First-principles data

With r2SCAN+rVV10, we obtain for the potassium yttrium uranium sulfide K3Y2US6 (C2/m) a shortest Y–S distance of 2.77 Å, a shortest U–S distance of 2.83 Å and a shortest K–S distance of 3.14 Å.